Computed values

RbBr2F (P4/mmm) | r2SCAN+rVV10 | ΔE$_{hull}$ 5 meV/atom | cohesive energy (E$_{coh}$) 2.65 eV per atom | mass density 3.81 g cm⁻³
CrP$_{4}$O$_{11}$ (P2$_{1}$/c) | r2SCAN+U | ΔE$_{hull}$ 67 meV/atom | mass density 2.77 g cm⁻³
BiNiPtO$_{6}$ (P4$_{2}$nm) | r2SCAN+U | ΔE$_{hull}$ 62 meV/atom | mass density 8.87 g cm⁻³ | formation energy with SOC -0.864 eV per atom
HfSn(PO$_{4}$)$_{2}$ (C2/m) | r²SCAN | ΔE$_{hull}$ 55 meV/atom | cohesive energy (E$_{coh}$) 5.85 eV per atom | mass density 4.85 g cm⁻³ | formation energy with SOC -2.589 eV per atom